Simulation summary

When rhombohedral Ba4O3 in R-3m, #166 is calculated with r2SCAN+rVV10 (remark: elastically unstable), the density is 5.50 g/cm³.